DFT results

We ran r²SCAN on RbBe₄As₂P (C2/m) and found that its effective mass of electrons is 0.35 m0.